Calculated properties

A neutral missing Zr atom (V_Zr) in ordered Hf0.75Zr0.25O2 (space group P-1, No. 2) (in the zirconium-rich limit) was studied in r²SCAN, where its change in net magnetic moment equals 0.0 Bohr magnetons.
A neutral missing Ni atom (V_Ni) in double perovskite La2NiTiO6 (in the nickel-rich limit) was studied in r2SCAN+U, where its change in net magnetic moment equals 0.0 Bohr magnetons.
A neutral missing Ba atom (V_Ba) in Ba2 Fe3 O8 Y1 (space group P4/mmm, No. 123) (in the barium-rich limit) was studied in r2SCAN+U, where its change in net magnetic moment equals 0.0 Bohr magnetons.